Computed values

r2SCAN shifted to the HSE06 gap predicts that Cu4Te4Ti [I-42m] has a theoretical absorption threshold measured from the band-gap energy of 0.35 eV, a photon energy at which the direct absorption coefficient reaches 10 μm⁻¹ of 1.99 eV, a direct optical absorption coefficient α at λ = 589 nm of 19 per μm and a η_max of an ideal 0.5 μm thick solar cell (direct transitions only) of 19.8 %. r2SCAN shifted to the HSE06 gap+SOC gives BeCdTe2 [P-4m2] a theoretical absorption threshold measured from the band-gap energy of 0.32 eV, a photon energy at which the direct absorption coefficient reaches 10 μm⁻¹ of 3.16 eV, a direct optical absorption coefficient α at λ = 589 nm of 0.00 per μm and a η_max of an ideal 0.5 μm thick solar cell (direct transitions only) of 12.9 %. r2SCAN shifted to the HSE06 gap predicts that Sr2CmOsO6 [P21/c] has a theoretical absorption threshold measured from the band-gap energy of 0.65 eV, a photon energy at which the direct absorption coefficient reaches 10 μm⁻¹ of 2.71 eV, a direct optical absorption coefficient α at λ = 589 nm of 0.00 per μm and a η_max of an ideal 0.5 μm thick solar cell (direct transitions only) of 8.2 %. r2SCAN shifted to the HSE06 gap gives PuS3Sc [Pnma] a theoretical absorption threshold measured from the band-gap energy of 0.08 eV, a photon energy at which the direct absorption coefficient reaches 10 μm⁻¹ of 2.45 eV, a direct optical absorption coefficient α at λ = 589 nm of 0.00 per μm and a η_max of an ideal 0.5 μm thick solar cell (direct transitions only) of 14.4 %.